Simulation summary

compound; symmetry; functional; result
2H-CuAlO2; P63/mmc; r2SCAN+rVV10; "conventional cell volume 78.56 Å³; number of atoms in the cell 8"
boron nitride (BN); P-6m2; rev-vdW-DF2; "conventional cell volume 35.35 Å³; number of formula units Z 2"
La3FeO6; Cmc21; r2SCAN+U; "conventional cell volume (Z = 4) 635.6 Å³; volume per atom 15.89 Å³"
NiAs-type magnesium telluride; -; PBEsol; "conventional cell volume 103.1 Å³; number of atoms in the cell 4"
Cr1 H4 Ti1; R-3m; r²SCAN; conventional cell volume (hexagonal axes, Z = 3) 126.0 Å³
dizirconium silicide (Zr2Si); P63/mmc; SevenNet-l3i5 (machine-learned potential); conventional cell volume (6 atoms) 113.5 Å³
Zr2SbS; R3m; PBEsol; conventional cell volume (hexagonal axes, 12 atoms) 242.4 Å³
Pb1 Pt1; P63/mmc; MACE-MPA-0 (machine-learned potential); conventional cell volume (Z = 2) 92.15 Å³
B2 AlNi; Pm-3m; SevenNet-l3i5 (machine-learned potential); "conventional cell volume 24.04 Å³; number of formula units Z 1; volume per atom 12.02 Å³"
Ba2 Eu1 Sb2; P-3m1; HSE12; conventional cell volume (Z = 1) 212.1 Å³
palladium (Pd); I4/mmm; MACE-MPA-0 (machine-learned potential); "conventional cell volume 31.53 Å³; number of atoms in the cell 2; volume per atom 15.76 Å³"
Au4 Bi4 Si1 Sn1; Pm; PBEsol; "conventional cell volume 251.3 Å³; number of formula units Z 1; volume per atom 25.13 Å³"